Crystal & Symmetry & System & measured & Functional & Remark & Result \\
\hline
RbAgAuBr6 & P1 & - & - & r2SCAN+rVV10 & - & calculated minimum direct energy gap 0.74 eV; calculated band-gap energy (incl. SOC) 0.32 eV \\
Sr2Ca & Cmcm & - & - & r2SCAN meta-GGA & - & ω$_p$ 1.30 eV; root-mean-square Fermi velocity 2.88 ×10⁵ m/s; interconnect figure of merit ρλ 93.7 ×10⁻¹⁶ Ω m²; min. plasma freq. 0.96 eV; max. plasma freq. 1.68 eV; ρλ product along the best axis 56.1 ×10⁻¹⁶ Ω m² \\
CaMg$_{14}$CoO$_{16}$ & Pmmm, No. 47 & - & - & r2SCAN+U & - & ΔE$_f$ -2.9 eV per atom \\
magnesium boron nitride & P4/mmm, No. 123 & +1% uniaxial strain parallel to [001] & - & HSE06 hybrid DFT & - & calculated E$_g$ 1.4 eV \\
B19 TiPd & Pmma, No. 51 & strained +3.38% in shear between [001] and [100] & - & r2SCAN meta-GGA & - & softest optical mode frequency at q = 0 (negative if unstable) 78.84 1/cm \\
Cs$_2$TiO$_2$S & Cmcm, No. 63 & - & - & r2SCAN meta-GGA & - & hole mass along the b-axis 0.96 m0; c-axis hole effective mass 1.4 m0; a-axis hole effective mass 4.4 m0 \\
film of orthorhombic Gd$_3$NbO$_7$ (100) on tetragonal copper gallium sulfide (110), lattice match 2 & - & - & - & r2SCAN+rVV10 with HSE06 band edges & 4f levels left out & VBO (Gd$_3$NbO$_7$ − CuGaS$_2$) -2.29 eV; CBO (Gd$_3$NbO$_7$ − CuGaS$_2$) -0.213 eV \\
Sn$_2$TeS$_6$ & P$\bar{3}$1m, No. 162 & - & - & r2SCAN meta-GGA & - & band gap E$_g$ neglecting spin-orbit coupling (r2SCAN) 0.98 eV \\
In$_3$VO$_7$ & Cmcm, No. 63 & - & - & r2SCAN + SOC & - & Seebeck coefficient at zero doping and T = 900 K -397 uV/K \\
Cu$_2$MnCr$_3$Se$_8$ & R$\bar{3}$m, No. 166 & at a temperature of 600 K & - & r2SCAN meta-GGA & - & median mean free path (MFP) of heat-conducting phonons 43 nm; median group velocity of heat-carrying phonons 2.2 km s⁻¹; median phonon lifetime (heat-carrying modes) 16 ps \\
cadmium sulphide & P3m1, No. 156 & - & CdS (wurtzite, P63mc): band gap = 2.45 eV & GW (G₀W₀@PBE) & - & calculated smallest valence-to-conduction band gap at the same k-point 1.884 eV \\
InAl$_3$P$_2$Sb$_2$ & R3m, No. 160 & +1.5% (0001) biaxial strain & - & HSE06 hybrid DFT & - & strain perpendicular to the (0001) plane -0.760 % \\